compound; symmetry; theory; states at Fermi level with spin-orbit coupling [per eV per atom]
orthorhombic LuPtGa; Pnma, No. 62; r2SCAN; 0.43
monoclinic La2IrSn; P21/m, No. 11; r2SCAN; 0.75